DFT results

Within HSE06 with spin–orbit coupling, holes in Na₄SnS₄ (P4̄2₁c, #114) is found to have a thermopower S with 1e+18 carriers/cm³ at 300 K of 597 μV K⁻¹, a thermopower S with 1e+19 carriers/cm³ at 300 K of 400 μV K⁻¹, a thermopower S with 1e+20 carriers/cm³ at 300 K of 211 μV K⁻¹ and a thermopower S with 1e+21 carriers/cm³ at 300 K of 70 μV K⁻¹. Within HSE06 with spin–orbit coupling, electron carriers in natroxalate (Na₂C₂O₄) is found to have a thermopower S with 1e+18 carriers/cm³ at 300 K of -619 μV K⁻¹, a thermopower S with 1e+19 carriers/cm³ at 300 K of -422 μV K⁻¹, a thermopower S with 1e+20 carriers/cm³ at 300 K of -230 μV K⁻¹ and a thermopower S with 1e+21 carriers/cm³ at 300 K of -74 μV K⁻¹. Within r²SCAN with spin–orbit coupling, holes in Mg₃PtO₂(BO₃)₂ (C2/m, #12) is found to have a thermopower S with 1e+18 carriers/cm³ at 300 K of 672 μV K⁻¹, a thermopower S with 1e+19 carriers/cm³ at 300 K of 474 μV K⁻¹, a thermopower S with 1e+20 carriers/cm³ at 300 K of 278 μV K⁻¹ and a thermopower S with 1e+21 carriers/cm³ at 300 K of 110 μV K⁻¹. Holes in Ag₃SiF₇ (Cm, #8) was studied in r²SCAN with spin–orbit coupling (remark: The undoped crystal's own electrons and holes change the coefficient by 10 μV/K or more up to 10¹⁸ per cm³ at 900 K, and the second set's often at heavier doping and lower temperature too. Those values hang on the gap, and on giving electrons and holes the same relaxation time. r2SCAN usually makes a gap too narrow. HSE06 gives these bands a gap of 2.96 eV; The holes are so heavy that they may hop rather than move in bands, which the calculation assumes), where its thermopower S with 1e+18 carriers/cm³ at 300 K equals 740 μV K⁻¹, its thermopower S with 1e+19 carriers/cm³ at 300 K equals 542 μV K⁻¹, its thermopower S with 1e+20 carriers/cm³ at 300 K equals 345 μV K⁻¹ and its thermopower S with 1e+21 carriers/cm³ at 300 K equals 158 μV K⁻¹. Electrons in AgAlTeSe (I212121) was studied in r²SCAN with spin–orbit coupling, where its thermopower S with 1e+18 carriers/cm³ at 300 K equals -267 μV K⁻¹, its thermopower S with 1e+19 carriers/cm³ at 300 K equals -103 μV K⁻¹ and its thermopower S with 1e+20 carriers/cm³ at 300 K equals -29 μV K⁻¹. Electron carriers in Sr₂CaAl₂As₄ (C2/m, #12) was studied in r²SCAN with spin–orbit coupling (remark: The undoped crystal's own electrons and holes change the coefficient by 10 μV/K or more up to 10¹⁸ per cm³ at 600 K and up to 10¹⁹ at 900 K, and the second set's often at heavier doping and lower temperature too. Those values hang on the gap, and on giving electrons and holes the same relaxation time. r2SCAN usually makes a gap too narrow. HSE06 gives these bands a gap of 0.78 eV), where its thermopower S with 1e+18 carriers/cm³ at 300 K equals -397 μV K⁻¹, its thermopower S with 1e+19 carriers/cm³ at 300 K equals -209 μV K⁻¹, its thermopower S with 1e+20 carriers/cm³ at 300 K equals -74 μV K⁻¹ and its thermopower S with 1e+21 carriers/cm³ at 300 K equals -21 μV K⁻¹. Within HSE06 with spin–orbit coupling, holes in Bi₂ZnO₄ (C2/m, #12) is found to have a thermopower S with 1e+18 carriers/cm³ at 300 K of 548 μV K⁻¹, a thermopower S with 1e+19 carriers/cm³ at 300 K of 350 μV K⁻¹, a thermopower S with 1e+20 carriers/cm³ at 300 K of 164 μV K⁻¹ and a thermopower S with 1e+21 carriers/cm³ at 300 K of 57 μV K⁻¹. Electrons in LaAgMo2O8 (I-4) was studied in HSE06 with spin–orbit coupling, where its thermopower S with 1e+18 carriers/cm³ at 300 K equals -626 μV K⁻¹, its thermopower S with 1e+19 carriers/cm³ at 300 K equals -428 μV K⁻¹, its thermopower S with 1e+20 carriers/cm³ at 300 K equals -233 μV K⁻¹ and its thermopower S with 1e+21 carriers/cm³ at 300 K equals -61 μV K⁻¹.